* Sn<sub>3</sub>Ag<sub>2</sub>Au<sub>4</sub> (space group C2/m): GGA-PBEsol cell volume 353.9 Å³, number of formula units Z 2
* wurtzite cadmium telluride (space group P6<sub>3</sub>mc): GGA-PBEsol volume of the conventional unit cell 137.2 Å³, number of atoms in the cell 4, volume per atom 34.31 Å³